Simulation summary

- Al6PAs2Sb3 (space group P3m1): PET-OMat-S (machine-learned potential) volume of the conventional unit cell (12 atoms) 315.5 Å³, volume per atom 26.29 Å³